We ran r2SCAN on calcium zirconium oxide (Ca₂ZrO₄) in Pbca and found that its magnetic moment is 0.00 μB/formula unit.